Crystal & Symmetry & System & Method & Remark & Result \\
\hline
Mn3Al2Ge & Cmmm & - & DFT-r2SCAN & - & Drude plasma frequency 3.70 eV; Fermi-surface rms average of vF 4.20 ×10⁵ m/s; ρ0λ product 16.0 ×10⁻¹⁶ Ω m²; minimum plasma frequency 3.14 eV; ħω_p (max) 4.15 eV; ρλ product along the best axis 12.3 ×10⁻¹⁶ Ω m² \\
Fe2Sn13 & P-1 & - & DFT-r2SCAN & - & magnetic moment per atom 0.00 μB per atom \\
Cu2O(111) (Pn-3m)/InGaN2(100) (Pmc2_1) [wurtzite (11-20)] stack & - & - & r2SCAN+rVV10 with HSE06 band edges & - & VBO (film relative to the substrate) 0.530 eV; CBO (film relative to the substrate) 0.888 eV \\
LaCuON & P4/nmm & - & DFT-HSE06 & - & calculated spin-resolved band gap (one channel) 3.08 eV \\
Ni3RhGa4 & R3 & - & DFT-r2SCAN & - & Drude plasma frequency 4.05 eV; Fermi-surface rms average of vF 3.75 ×10⁵ m/s; ρ0λ product 11.8 ×10⁻¹⁶ Ω m²; minimum plasma frequency 3.91 eV; ħω_p (max) 4.32 eV; ρλ product along the best axis 10.7 ×10⁻¹⁶ Ω m² \\
TlNiAlF6 & P312 & (0001)-plane biaxial strain: +1.2% & PBEsol+DMFT & - & long-time d-shell moment in the paramagnet (maximum over sites) 1.936 μB; largest instantaneous d-shell moment m_inst 1.952 μB \\
CoNi3Al8 & Pm-3m & - & EAM (force field) & - & volume per atom 14.9 Å^3/atom \\
C6H12CoN8O8 & P-1 & - & r2SCAN+rVV10 & - & band-gap shift per unit pressure -12.5 meV/GPa; calculated band-gap deformation potential dE_g/d ln V 0.19 eV; calculated slope of the minimum direct gap vs. ln(V/V0) 0.18 eV; logarithmic volume derivative of the magnetic moment 0.01; bulk modulus under hydrostatic loading 15.1 GPa \\
zinc molybdenum oxide (ZnMoO4) & C2/c & - & r2SCAN+rVV10 and r2SCAN & - & electron polaron coupling constant α 4.65; polaron binding energy E_pol (electron) 283 meV; Fröhlich electron-phonon coupling parameter for holes 3.08; polaron binding energy Ep (holes) 182 meV; m* (hole polaron) 3.3 m_0; mean energy of the longitudinal polar phonons 57 meV \\
Ca2ZnAs2 & Ibam & - & DFT-r2SCAN & - & B0 56 GPa \\
Ta15W & Pm-3m & - & DFT-r2SCAN & - & formation energy -0.01 eV/atom \\
orthorhombic carnegieite NaAlSiO4 & - & - & DFT-r2SCAN & - & hole effective mass along c 3.5 m_0; b-axis hole effective mass 9.3 m_0; hole effective mass along [100] 11 m_0 \\
non-crystalline silicon aluminum zirconium oxynitride (Al/(Si+Al+Zr) = 0.16, Zr/(Si+Al+Zr) = 0.14, N/(N+O) = 0.38) & - & - & DFT-r2SCAN & a learned potential made the glass & static relative permittivity 8.118 \\
SrMg6Au4 & P-6m2 & - & DFT-r2SCAN & - & mean atoms-in-molecules (AIM) basin volume for Sr 20.6 Å^3; mean atoms-in-molecules (AIM) basin volume for Mg 7.2 Å^3; mean atoms-in-molecules (AIM) basin volume for Au 42.1 Å^3 \\
Ba3Ho2Cu2PtO10 & C2/m & - & DFT-r2SCAN & - & net non-4f magnetic moment 0.00 μB per formula unit \\
diyttrium tricarbonate (Y2(CO3)3) & I2_13 & - & DFT-r2SCAN & - & vibrational free energy F_vib at T = 50 K 107 meV per atom; vibrational free energy F_vib at T = 100 K 106 meV per atom; vibrational free energy F_vib at T = 200 K 96 meV per atom; vibrational free energy F_vib at T = 298 K 81 meV per atom; vibrational free energy F_vib at T = 600 K 4 meV per atom; vibrational free energy F_vib at T = 1000 K -146 meV per atom \\